Ba6W2ON6 [R-3] | DFT-HSE06 | calculated band gap E$_{g}$: 1.56 eV
CsMgP [#129] | DFT-HSE06 | calculated band gap E$_{g}$: 2.13 eV
ordered Mg$_{0.9375}$Cd$_{0.0625}$Te$_{0.5}$S$_{0.5}$ [#5] | HSEsol | calculated band gap E$_{g}$: 3.18 eV
LiHg$_{2}$Cl$_{5}$ [#1] | DFT-HSE06 | calculated band gap E$_{g}$: 3.71 eV